Simulation summary

Within r2SCAN+rVV10, IrScAs (#129) is found to have a ΔE_f of -1.01 eV atom⁻¹.

bcc sodium ([110]–[001] shear strain: +3.38%) was studied in DFT (r2SCAN), where its resistivity ρ at 300 K equals 3.0 μΩ-cm. Experiment gives unstrained Na (Im-3m) a resistivity of 4.76 μΩ cm (printed as conductivity).

double perovskite GaNaK2F6 was studied in DFT (r2SCAN), where its magnetization M equals 0.00 Bohr magnetons per atom.

Li3BaCuSe3 (Pmma) was studied in r2SCAN+rVV10, where its average sound velocity v_m equals 2.67 km/s, its maximum speed of sound in any direction equals 4.63 km/s, its minimum acoustic velocity v_min over all propagation directions equals 2.20 km/s, its longitudinal acoustic impedance of the polycrystalline aggregate equals 19.9 MRayl and its Cahill minimum thermal conductivity κ_min at 300 K equals 0.64 W/(m K).

Within DFT (r2SCAN), Sm2MnFeO6 (P21/c) is found to have a volume per atom of 11.6 Å^3/atom.

Within DFT (PBE), LiLaTe2 (P3m1) is found to have a ΔE_f of -1.36 eV atom⁻¹.

Within DFT (r2SCAN), HfSiC2 (P-4m2) (+0.75% biaxial strain in the (001) plane) is found to have a volume per atom of 13.2 Å^3/atom.

Na5SbS4I2 (#38) was studied in r2SCAN+rVV10, where its volume per atom equals 28.7 Å^3/atom.